HSE06 hybrid DFT run on beta-silicon nitride, aluminum substitutional on silicon (remark: shallow levels aren't counted) finished: highest stable charge = 0 e, lowest stable charge = -1 e
HSE06 hybrid DFT run on α-quartz germania (P3121), fluorine substitutional on oxygen neighboring a fluorine substitutional on oxygen (remark: shallow levels aren't counted) finished: highest stable charge = 2 e, lowest stable charge = -2 e
HSE06 hybrid DFT run on wurtzite AlN (P63mc), O on N's site next to a vacancy of Al (remark: shallow levels aren't counted) finished: highest stable charge = 1 e, lowest stable charge = -2 e
HSE06 hybrid DFT run on diamond-cubic Ge (Fd-3m), In on Ge's site next to In on Ge's site (remark: shallow levels aren't counted) finished: highest stable charge = 0 e, lowest stable charge = -2 e
HSE06 hybrid DFT run on 2H-tungsten diselenide, nitrogen substitutional on selenium neighboring a tantalum substitutional on tungsten (remark: shallow levels aren't counted) finished: highest stable charge = 0 e, lowest stable charge = -2 e
HSE06 hybrid DFT run on cubic C (carbon) (Fd-3m), aluminum substitutional neighboring a sulfur substitutional (remark: shallow levels aren't counted) finished: highest stable charge = 1 e, lowest stable charge = -1 e
HSE06 hybrid DFT run on tetragonal HfSiO4 (hafnium silicate) (I41/amd), boron substitutional on silicon (remark: shallow levels aren't counted) finished: highest stable charge = 1 e, lowest stable charge = -1 e